First-principles data

formula; symmetry; theory; calculated band gap [eV]
Y₂Pd₂₁Si₆ (yttrium palladium silicide); Fm3̄m, cubic; DFT (r2SCAN); 0.00